DFT results

Within r2SCAN+D4, CuIn3 in P2_1/m, No. 11 is found to have a conventional cell volume (Z = 2) of 170.1 Å³.
V4SeS7 in R3m, No. 160 was studied in r2SCAN+D3(BJ), where its conventional cell volume (hexagonal axes) equals 654.7 Å³ and its number of formula units Z equals 3.